Simulation summary

GaMnNbO$_6$ (P4$_2$nm, no. 102) by r2SCAN+U => nearest neighbours (Mn–O) 1.89 Å, nearest neighbours (Ga–O) 1.95 Å, nearest neighbours (Nb–O) 1.97 Å
Ba$_2$GePt$_6$Sn (C2/m, no. 12) by r²SCAN => nearest neighbours (Pt–Ge) 2.51 Å, nearest neighbours (Pt–Sn) 2.66 Å, nearest neighbours (Ba–Pt) 3.24 Å